DFT results

Calculations on Tl3Dy2ErTe6 in C2/m with r2SCAN+rVV10 yield a mean electron effective mass of 0.55 electron masses.

Calculations on MgS in P6₃mc with r2SCAN yield a mean electron effective mass of 0.29 electron masses.